Calculated properties

According to LDA+U, BaFeO3 (Pm-3m) has a volume of the unit cell of 58.56 Å³, a number of atoms in the cell of 5 and a volume per atom of 11.71 Å³.
According to rMS-RPBEl, ScPt5Sb (P4/mmm) has a volume of the unit cell (7 atoms) of 119.9 Å³.
According to r2SCAN, Rh5Ga2Si (Pbam) has a volume of the unit cell (Z = 2) of 215.2 Å³ and a volume per atom of 13.45 Å³.
At the r2SCAN level, orthorhombic hafnium niobium vanadium carbide HfNbV2C4 (Pmm2, orthorhombic) shows a volume of the unit cell (Z = 1) of 83.46 Å³ and a volume per atom of 10.43 Å³.
According to PET-OMAD-S (machine-learned potential), tetragonal lanthanum nickel germanide LaNi2Ge2 (I4/mmm, tetragonal) has a volume of the unit cell of 168.9 Å³, a number of atoms in the cell of 10 and a volume per atom of 16.89 Å³.
According to PBEsol, tetragonal V7Ni intermetallic (I4/mmm, tetragonal) has a volume of the unit cell of 200.9 Å³ and a number of atoms in the cell of 16.
According to AM05, cubic FeMo2Mn intermetallic (F-43m, cubic) has a volume of the unit cell (Z = 4) of 209.0 Å³ and a volume per atom of 13.06 Å³.
According to rev-vdW-DF2, orthorhombic SrZnOSe (Cmcm, orthorhombic) has a volume of the unit cell (16 atoms) of 303.2 Å³ and a volume per atom of 18.95 Å³.
According to LDA, monoclinic ordered YAgSe0.5S1.5 (Cm, monoclinic) has a volume of the unit cell of 355.9 Å³ and a number of atoms in the cell of 16.
According to r²SCAN+SOC, rhombohedral silver copper antimonide AgCu2Sb4 (R-3m, rhombohedral) has a volume of the unit cell (hexagonal axes) of 472.8 Å³ and a number of formula units Z of 3.
At the r2SCAN level, monoclinic LaCoZn intermetallic (C2/m, monoclinic) shows a volume of the unit cell (12 atoms) of 248.8 Å³ and a volume per atom of 20.73 Å³.
According to HSE06, cubic cadmium manganese chromium selenide CdMnCr4Se8 (F-43m, cubic) has a volume of the unit cell (56 atoms) of 1242 Å³.